Computed values

| Formula | Symmetry | Case | Functional | Result |
|---|---|---|---|---|
| Bi$_2$Sn$_2$Te$_2$S$_3$ | P$\bar{3}$m1, no. 164 | - | r²SCAN+rVV10 | energy above hull 45 meV/atom; cohesive energy 3.29 eV/atom; density 6.53 g/cm³; formation energy with spin-orbit coupling -0.323 eV/atom |
| K$_2$Ca$_2$SbBi | P4mm, no. 99 | - | SevenNet-0 (machine-learned potential) | shear modulus (Hill average) 6.46 GPa; Young's modulus (Hill average) 17.10 GPa; elastic constant C11 24.70 GPa; elastic constant C12 14.42 GPa; elastic constant C13 10.71 GPa; elastic constant C33 25.37 GPa |
| Re$_4$AsS$_8$Br$_2$ | P$\bar{1}$, no. 2 | (001) slab | r²SCAN+rVV10 | surface energy 0.17 J/m² |
| CsSi$_2$P$_3$ | C2/c, no. 15 | - | DFT-r2SCAN | energy above hull 0.0 meV/atom; cohesive energy 3.81 eV/atom; density 3.17 g/cm³ |